DFT results

Task: estimate the SevenNet-l3i5 (machine-learned potential) result for MnTe (manganese telluride) in Fm-3m (remark: not the ground state).
Answer: volume of the unit cell 190.6 Å³ and number of atoms in the cell 8

Q: What does MACE-MPA-0 (machine-learned potential) give for calcium strontium titanium oxide (CaSrTi2O6) in P4mm?
A: The unit-cell volume is 121.8 Å³, the number of formula units Z is 1 and the volume per atom is 12.18 Å³.

Q: What does HSE06 hybrid DFT give for lanthanum rhodium iron arsenide (La2Rh4FeAs3) in P-4m2?
A: The conventional cell volume is 180.3 Å³, the number of formula units Z is 1 and the volume per atom is 18.03 Å³.

Q: What does r2SCAN meta-GGA give for CaZnSnS4 in Fdd2?
A: The cell volume V is 5221 Å³ and the number of atoms in the cell is 224.

Task: estimate the r2SCAN meta-GGA result for rhodium iridium phosphide (RhIrP) in Pnma.
Answer: cell volume V 162.8 Å³ and number of atoms in the cell 12

Q: What does PET-OMAD-S (machine-learned potential) give for TiWRuC in P-6m2?
A: The volume of the conventional unit cell (Z = 2) is 99.42 Å³.

Task: estimate the r2SCAN meta-GGA result for CrRhTe2 in P-3m1.
Answer: unit cell volume 85.92 Å³ and number of formula units Z 1

Q: What does r2SCAN meta-GGA give for Sc4C2As in R-3m?
A: The unit cell volume (hexagonal axes) is 359.3 Å³, the number of atoms in the cell is 21 and the volume per atom is 17.11 Å³.